Computed values

We ran HSE06+BSE on aluminum orthovanadate (AlVO4) (I4_1/amd, No. 141) and found that its binding energy of the lowest Q = 0 exciton is 1.678 eV, its excitation energy of the lowest-lying bright excitonic state is 3.162 eV, its threshold energy for strong absorption (10 per micrometer) is 3.057 eV, its optical reflectance for 589 nm light is 13.21 % and its n(589 nm) is 2.142.